Q: What does r2SCAN give for a Ti4SiN2(100) slab (space group Cmcm) (Ti4SiN2-terminated, with Ti4SiN2 beneath)?
A: The outward shift δz of outer N atoms with respect to mid-slab is -0.19 angstrom and the outward shift δz of outer Si atoms with respect to mid-slab is 0.19 angstrom.

Task: estimate the r2SCAN+U result for a lithium manganese phosphate(010) slab (space group Cmcm) (terminated by half a plane of O, with Li beneath).
Answer: outward shift δz of outer O atoms with respect to mid-slab -0.09 angstrom

Task: estimate the r2SCAN+rVV10 result for a C13H13AgN4O3S(-111) slab (space group P-1) (terminated by half a plane of H, with CH beneath).
Answer: outward shift δz of outer H atoms with respect to mid-slab -0.01 angstrom

Q: What does r2SCAN give for a Ba2TaO5(100) slab (space group Pnma) (BaO2-terminated, with O, Ta and Ba beneath)?
A: The outward shift δz of outer O atoms with respect to mid-slab is -0.22 angstrom and the outward shift δz of outer Ba atoms with respect to mid-slab is -0.19 angstrom.

Q: What does r2SCAN give for a Sc6PS5(10-1) slab (space group C2/m) (Sc6PS5-terminated, with Sc6PS5 beneath)?
A: The outward shift δz of outer S atoms with respect to mid-slab is 0.11 angstrom and the outward shift δz of outer P atoms with respect to mid-slab is 0.17 angstrom.

Q: What does r2SCAN give for an ErNiB4(010) slab (space group Pbam) (terminated by 2 B, with Er beneath)?
A: The outward shift δz of outer B atoms with respect to mid-slab is -0.06 angstrom.

Task: estimate the r2SCAN result for the (10-11) surface of Sr5(PO4)3F (space group P63/m) (ending in half a plane of O over Sr, half a plane of O and O).
Answer: outward shift δz of outer O atoms with respect to mid-slab -0.06 angstrom

Task: estimate the r2SCAN result for a Sc2CuAu3(100) slab (space group P4mm) (terminated by half a plane of ScCuAu, with ScAu2 beneath).
Answer: outward shift δz of outer Sc atoms with respect to mid-slab -0.20 angstrom, outward shift δz of outer Cu atoms with respect to mid-slab -0.31 angstrom and outward shift δz of outer Au atoms with respect to mid-slab -0.07 angstrom

Q: What does r2SCAN give for the (0001) surface of SrAgGa (space group P-6m2) (ending in half a plane of Sr over AgGa)?
A: The outward shift δz of outer Sr atoms with respect to mid-slab is -0.23 angstrom.

Q: What does r2SCAN+rVV10 give for the (001) surface of RbAg3Te2 (space group C2/m) (ending in Rb over Te)?
A: The outward shift δz of outer Rb atoms with respect to mid-slab is -0.42 angstrom.

Task: estimate the r2SCAN result for a CaZnSi2O6 clinopyroxene(11-1) slab (Si-terminated, with 2 O beneath).
Answer: outward shift δz of outer Si atoms with respect to mid-slab -1.05 angstrom

Task: estimate the r2SCAN result for a Ca3SiO(121) slab (space group Imma) (terminated by 2 Ca, with Ca beneath) (remark: The ionisation energy lies outside the usual range, so it may be wrong).
Answer: outward shift δz of outer Ca atoms with respect to mid-slab -0.31 angstrom

Task: estimate the r2SCAN result for a HoMnSi(101) slab (space group Pnma) (HoSi-terminated, with Ho beneath).
Answer: outward shift δz of outer Si atoms with respect to mid-slab -0.16 angstrom and outward shift δz of outer Ho atoms with respect to mid-slab -0.11 angstrom

Q: What does r2SCAN give for the (001) surface of ε-Ti2N (space group P42/mnm) (ending in Ti2N over Ti2N)?
A: The outward shift δz of outer Ti atoms with respect to mid-slab is -0.11 angstrom and the outward shift δz of outer N atoms with respect to mid-slab is -0.05 angstrom.

Task: estimate the r2SCAN result for a TiMnFeGe(110) slab (space group F-43m) (TiMnFeGe-terminated, with TiMnFeGe beneath).
Answer: outward shift δz of outer Mn atoms with respect to mid-slab 0.14 angstrom, outward shift δz of outer Fe atoms with respect to mid-slab -0.15 angstrom, outward shift δz of outer Ti atoms with respect to mid-slab -0.03 angstrom and outward shift δz of outer Ge atoms with respect to mid-slab -0.04 angstrom

Q: What does r2SCAN give for the (100) surface of ScCrO4 (space group I41/amd) (ending in O over ScCrO2)?
A: The outward shift δz of outer O atoms with respect to mid-slab is 0.00 angstrom.